DFT results

formula  space group  method  ratio of absorption cross-section to particle volume for a small sphere suspended in water at wavelengths of 400 to 700 nm [μm²/μm³]  ratio of absorption cross-section to particle volume for a small sphere suspended in water at wavelengths of 700 to 1350 nm [μm²/μm³]
La2NiCu5  Cmcm  DFT-r2SCAN  18  4.8
Au5Al  Cmmm  DFT-r2SCAN  26  1.8